Simulation summary

Formula & Space group & Method & Unit cell volume (Z = 2) [Å³] \\
\hline
LuInSi$_2$O$_7$ & C2, no. 5 & r2SCAN & 270.9 \\